r2SCAN with HSE06's shift run on amorphous Zn72Sn16Al12 oxide (remark: a learned potential made the glass) finished: refractive index at 633 nm = 1.983
r2SCAN with HSE06's shift run on (In2O3)0.307(ZnO)0.405(SiO2)0.209(SnO2)0.078 glass (remark: a learned potential made the glass) finished: refractive index at 633 nm = 1.984
r2SCAN with HSE06's shift run on amorphous Mg30Sn28In23Si19 oxide (remark: a learned potential made the glass) finished: refractive index at 633 nm = 1.873
r2SCAN with HSE06's shift run on ZnO–SnO2 glass (54 mol% ZnO, 46 mol% SnO2) (remark: a learned potential made the glass) finished: refractive index at 633 nm = 2.074
r2SCAN with HSE06's shift run on (In2O3)0.205(SnO2)0.349(ZnO)0.349(ZrO2)0.096 glass (remark: a learned potential made the glass) finished: refractive index at 633 nm = 2.105
r2SCAN with HSE06's shift run on amorphous Ga66In23Si11 oxide (remark: a learned potential made the glass) finished: refractive index at 633 nm = 1.888
r2SCAN with HSE06's shift run on (In2O3)0.796(ZnO)0.148(Al2O3)0.056 glass (remark: a learned potential made the glass) finished: refractive index at 633 nm = 2.117
r2SCAN with HSE06's shift run on (Ga2O3)0.739(SiO2)0.261 glass (remark: a learned potential made the glass) finished: refractive index at 633 nm = 1.821